DFT results

| formula | space group | functional | CBM effective mass [m₀] |
|---|---|---|---|
| CaAgVO$_4$ | #62 | DFT (r2SCAN) | 1.70 |